Calculations on Sc3N2 (P-3m1) with optB88-vdW yield a unit cell volume of 70.63 Å³, a number of formula units Z of 1 and a volume per atom of 14.13 Å³.
With r2SCAN meta-GGA, we obtain for Nb4VTe4 (Cm) a unit cell volume (Z = 2) of 429.5 Å³.
Calculations on CaMnSi2O6 (R-3) with r2SCAN+rVV10 yield a unit cell volume (hexagonal axes) of 374.4 Å³ and a number of formula units Z of 3.
Calculations on Mg2Hg3SSe4 (R3m) with DFT (PBEsol) yield a unit cell volume (hexagonal axes) of 814.9 Å³ and a number of formula units Z of 3.
With r2SCAN meta-GGA, we obtain for Nb2MoRu (Fm-3m) a unit cell volume (Z = 4) of 259.0 Å³ and a volume per atom of 16.19 Å³.
With DFT (PBE), we obtain for TaPbSeS (P31m) a unit cell volume (Z = 3) of 283.1 Å³.
With DFT (PBEsol), we obtain for Zn4MnSe4Te (I-4) a unit cell volume of 474.1 Å³ and a number of formula units Z of 2.
With r2SCAN+rVV10, we obtain for PbSn7O16 (Fmmm) a unit cell volume (96 atoms) of 1174 Å³.
With HSE06 hybrid DFT, we obtain for Nb3Pd2Al3 (P-62m) a unit cell volume of 133.9 Å³, a number of atoms in the cell of 8 and a volume per atom of 16.73 Å³.
With MACE-MPA-0 (machine-learned potential), we obtain for TaNb3O10 (Pm) a unit cell volume of 247.2 Å³ and a number of formula units Z of 1.
Calculations on PtNiS2 (R3m) with DFT-LDA yield a unit cell volume (hexagonal axes, 12 atoms) of 183.0 Å³ and a volume per atom of 15.25 Å³.
Calculations on Cs2SCl2Br4 (I4/mmm) with PET-OMat-S+D3(BJ) (machine-learned potential) yield a unit cell volume (Z = 2) of 587.7 Å³.
Calculations on LaCdPTe (R-3m) with r2SCAN meta-GGA yield a unit cell volume (hexagonal axes, Z = 6) of 746.8 Å³.
With PET-MAD-S 1.6 (machine-learned potential), we obtain for Al7PAs4Sb2 (R3m) a unit cell volume (hexagonal axes) of 1022 Å³ and a number of atoms in the cell of 42.
With DFT (PBEsol), we obtain for FePt6Ag (P4/mmm) a unit cell volume (8 atoms) of 118.2 Å³.
Calculations on LuZr2Te6 (P-31m) with DFT (PBE) yield a unit cell volume (Z = 1) of 294.0 Å³.
With r2SCAN meta-GGA, we obtain for V2O3(SeO4)2 (C2/c) a unit cell volume of 781.8 Å³ and a number of atoms in the cell of 60.
With DFT (PBE), we obtain for SrPd2As2 (P4/nmm) a unit cell volume of 204.8 Å³ and a number of atoms in the cell of 10.
Calculations on CdAu5P (P4/mmm) with DFT (PBEsol) yield a unit cell volume of 123.5 Å³ and a number of atoms in the cell of 7.
With HSE06 hybrid DFT, we obtain for pyrite-type OsO2 a unit cell volume (Z = 4) of 114.1 Å³.
With r2SCAN+D3(BJ), we obtain for TaTiHf2Nb2Si4 (P2/m) a unit cell volume (10 atoms) of 160.7 Å³.
With DFT (PBEsol), we obtain for Sr2SnSb2 (P4/mbm) a unit cell volume (10 atoms) of 314.4 Å³.
With N12, we obtain for K2MnI3Cl3 (Fmm2) a unit cell volume of 1192 Å³, a number of atoms in the cell of 36 and a volume per atom of 33.12 Å³.
Calculations on Tl3NpS3 (P21/m) with r2SCAN+rVV10 yield a unit cell volume of 406.7 Å³ and a number of formula units Z of 2.